## Pb₂STe [R3̄m, No. 166]
CHGNet 0.3.0 (machine-learned potential) results
unit cell volume (hexagonal axes): 372.5 Å³
number of formula units Z: 3